First-principles data

1. CrO(OH) in Pmn21: r2SCAN+U elastic constant (C11) 314 GPa, elastic constant (C12) 111 GPa, elastic constant (C13) 98.4 GPa, elastic constant (C22) 295 GPa, elastic constant (C23) 124 GPa, elastic constant (C33) 368 GPa
2. LaHfTaO6 in P-31c: r²SCAN static dielectric constant 25
3. monoclinic LaHoPdTe3 in P21/m, #11: r2SCAN+rVV10 mean Bader basin volume (La) 23.2 Å³, mean Bader basin volume (Ho) 16.7 Å³, mean Bader basin volume (Pd) 20.8 Å³, mean Bader basin volume (Te) 37.4 Å³
4. NiGeF6 in P-31c: r2SCAN+U rms displacement along one axis at 298 K (Ni) 0.077 Å, rms displacement along one axis at 298 K (Ge) 0.069 Å, rms displacement along one axis at 298 K (F) 0.095 Å
5. RbGaCl3 in P21/c: r2SCAN+rVV10 electrons per atom (filled shells, Rb 4p) 6.0, band centre from the valence band top (filled shells, Rb 4p) -9.39 eV, electrons per atom (filled shells, Ga 4s) 1.0, band centre from the valence band top (filled shells, Ga 4s) -6.30 eV, electrons per atom (filled shells, Ga 4p) 1.6, electrons per atom (filled shells, Cl 3p) 5.5
6. tetragonal Sr3Ge2O7 in I4/mmm, #139: r²SCAN electron effective mass 0.39 m_e
7. monoclinic La3YSc4O12 in Pm, #6: r²SCAN bulk modulus 170 GPa
8. P-3m1 Pr2O3(0001) on F-43m BP(110), fit 3: r2SCAN+rVV10 work of separation 1.15 J/m², shortest distance across 1.42 Å, interface dipole -1.53 eV
9. V6Ga2N in I4/mmm: r²SCAN shear modulus 81.6 GPa, Young's modulus 212 GPa, Poisson ratio 0.30, density 6.66 g/cm³, hydrostatic bulk modulus 176 GPa, universal anisotropy index 1.7
10. tetragonal La3YSi8 in P-4m2, #115, spin-orbit: if heavy: r2SCAN with the coupling to phonons Sommerfeld coefficient γ in r2SCAN, with any correction for spin-orbit coupling 20.03 mJ/(mol K²)
11. beta-cobalt tetraborate: r2SCAN+U volume 8 Å³/atom
12. rhombohedral LaAcH6 in R-3m, #166: r²SCAN electrons per atom (filled shells, La 5d) 1.7, band centre from the valence band top (filled shells, La 5d) -4.73 eV, electrons per atom (filled shells, La 4f) 0.2, band centre from the valence band top (filled shells, La 4f) -3.39 eV, electrons per atom (filled shells, Ac 6d) 1.8, band centre from the valence band top (filled shells, Ac 6d) -4.81 eV
13. Dy2CF2 in P-3m1: HSE (remark: 4f levels left out) theoretical band gap 1.9 eV
14. monoclinic Na2ZnO2 in P21/c, #14: r²SCAN volume 13 Å³/atom
15. trigonal YCuSeS in P3m1, #156: r²SCAN gap slope with pressure -23.1 meV/GPa, theoretical gap slope with log volume 1.71 eV, theoretical least direct gap slope with log volume -1.94 eV, hydrostatic bulk modulus 73.9 GPa
16. monoclinic SrZr(PO4)2 in C2/m, #12: r²SCAN energy above hull 10 meV/atom, cohesive energy 6.14 eV/atom, density 3.65 g/cm³
17. tetragonal Ca2Pt3AuSn4 in P-4m2, #115: r²SCAN formation energy -0.7 eV/atom
18. Li3CeSb2 in P-3m1, at 300 K: r²SCAN lattice thermal conductivity (a) 5.0 W/(m K), lattice thermal conductivity (b) 5.0 W/(m K), lattice thermal conductivity (c) 4.4 W/(m K)
19. rhombohedral La2GeTiO6 in R-3, #148: r²SCAN formation energy -3.1 eV/atom
20. Rb5Li6B11O22 in C2: r²SCAN highest polar longitudinal frequency 1500 cm-1
21. monoclinic MnUSe4 in P2/m, #10: r2SCAN+rVV10 states at Fermi level with spin-orbit coupling 0.30 per eV per atom
22. hexagonal GaN(0001)A/cubic HfO2(111) junction, lattice match 2: r2SCAN+rVV10 work of separation 2.56 J/m², shortest distance across 1.78 Å, interface dipole 1.10 eV
23. tetragonal TaW5Rh2 in P-4m2, #115: MACE-MPA-0 (machine-learned potential) lowest optical phonon at the zone centre (negative if imaginary) 56.16 cm⁻¹
24. trigonal Rb2Gd2Te3S in P3m1, #156: r2SCAN+rVV10 magnetic moment 0.0 μB/atom
25. Ga5N2P2As in R3m: GGA-PBEsol lowest optical phonon at the zone centre (negative if imaginary) 50.07 cm⁻¹
26. TaFeB4 in P6/mmm: r²SCAN hydrostatic bulk modulus 177 GPa
27. monoclinic AgHgCl4 in P21/c, #14: r2SCAN+rVV10 shifted to the HSE06 gap refractive index at long wavelengths 2.28, electronic permittivity 5.22, refractive index at 589 nm 1.84, birefringence at long wavelengths 0.697, birefringence at 589 nm 0.837, onset of direct absorption at 1 per μm 1.52 eV
28. tetragonal MnNi2 in I4/mmm, #139, (001) slab: r²SCAN surface energy 2.4 J/m2
29. trigonal ErAl2Ge2 in P-3m1, #164: r²SCAN highest phonon energy 40 meV
30. triclinic Ag4Hg2Si2Te5Se3 in P1, #1: r²SCAN (remark: doubtful: this method may have relaxed the cell to another structure than the given one) highest zone-centre vibration of the computed cell 421.1 cm⁻¹
31. trigonal barium copper tin sulfide in P3121, #152: r²SCAN electron Frohlich coupling 0.386, electron polaron binding 10 meV, electron polaron mass 0.17 m_e, hole Frohlich coupling 0.862, hole polaron binding 23 meV, hole polaron mass 0.94 m_e
32. tetragonal ZnGa2GeN4 in I-42m, #121, C_N center: r2SCAN with HSE06 band edges transition level above valence band (+1/0) 0.20 eV, transition level below conduction band (+1/0) 2.80 eV, transition level above valence band (0/-1) 1.34 eV, transition level below conduction band (0/-1) 1.65 eV